{"compound": "CsRbMnCl4Br2", "space_group": "I-4m2", "method": "DFT-PBEsol", "volume of the unit cell [Å³]": 517.8, "number of atoms in the cell": 18}